Computed values

[r²SCAN] scheelite-type barium tungstate [#88], temp. 300 K: frequency below which heat is carried (50%) = 42 cm-1, frequency below which heat is carried (90%) = 143 cm-1
[r2SCAN+rVV10] MgSb2Se4 [#36]: energy above hull = 0.0 meV/atom, cohesive energy = 3.23 eV/atom, density = 5.14 g/cm³, formation energy with spin-orbit coupling = -0.623 eV/atom
[HSE06] CeGdCu2O2S2 [#99]: calculated least direct gap = 2.70 eV
[r²SCAN] Sn2Si2CGe3 [#38]: lowest optical phonon at the zone centre (negative if imaginary) = 50.37 cm⁻¹
[r2SCAN+SOC] NbS2Br2 [#2]: undoped Seebeck coefficient (best conducting, 900 K) = -846 μV/K, undoped Seebeck coefficient (second, 900 K) = -136 μV/K, undoped Seebeck coefficient (third, 900 K) = 282 μV/K
[HSE06] C14H19N3 [#4]: calculated least direct gap = 4.38 eV, calculated band gap with spin-orbit coupling = 4.30 eV
[HSE06+SOC] ordered Mg0.125Zn0.875O [#156], hole transport: Seebeck coefficient at 900 K (doping 1e+18 per cm³) = 804 μV/K, Seebeck coefficient at 900 K (doping 1e+19 per cm³) = 605 μV/K, Seebeck coefficient at 900 K (doping 1e+20 per cm³) = 408 μV/K, Seebeck coefficient at 900 K (doping 1e+21 per cm³) = 217 μV/K
[r²SCAN] Sc2MoN4 [P21212]: formation energy = -1.34 eV/atom